Within rVV10, YOBr [R-3m] is found to have a unit cell volume (hexagonal axes) of 382.8 Å³, a number of formula units Z of 6 and a volume per atom of 21.27 Å³. Within r2SCAN meta-GGA, intermetallic VCu3 [Pm-3m] is found to have a unit cell volume (Z = 1) of 50.38 Å³. Within r2SCAN meta-GGA, BaLa2ThB4O12 [P-1] is found to have a unit cell volume of 512.0 Å³ and a number of formula units Z of 2. MgV4O8 (magnesium vanadium oxide) [Pm] was studied in r²SCAN+U, where its unit cell volume equals 137.5 Å³, its number of atoms in the cell equals 13 and its volume per atom equals 10.58 Å³. LuSr2SbO6 [C2/m] was studied in MS0, where its unit cell volume (Z = 2) equals 278.0 Å³. Within r2SCAN meta-GGA, Ni3MnO7 (nickel manganese oxide) [P-1] is found to have a unit cell volume of 197.8 Å³, a number of atoms in the cell of 22 and a volume per atom of 8.990 Å³. tolovkite (IrSbS) [P213] was studied in r2SCAN meta-GGA, where its unit cell volume equals 224.1 Å³ and its number of atoms in the cell equals 12. Within r2SCAN meta-GGA, FeNi2InC (iron nickel indium carbide) [P4/mmm] is found to have a unit cell volume of 57.85 Å³ and a number of formula units Z of 1. Within MEAM (force field), intermetallic Co3Pd [P-3m1] is found to have a unit cell volume of 194.5 Å³, a number of formula units Z of 4 and a volume per atom of 12.16 Å³. ScAsO4 [I41/a] was studied in Hartree-Fock, where its unit cell volume (Z = 4) equals 250.5 Å³. TiSi2O6 [C222] was studied in rigid-ion Morse (force field), where its unit cell volume equals 279.3 Å³, its number of atoms in the cell equals 18 and its volume per atom equals 15.52 Å³. Sc4AsSe3 [I4/mmm] was studied in GGA-PBEsol, where its unit cell volume (Z = 2) equals 314.7 Å³.